Simulation summary

[GGA-PBEsol] ZrGaAl2 (I4/mmm): ρ = 5.18 g/cm^3, total density of states (TDOS) at EF = 0.31 per eV per atom